When KTiCl4 (space group C2/c) is calculated with r2SCAN+U+rVV10, the E_hull is 44 meV per atom and the volumetric mass density is 1.99 g/cm^3.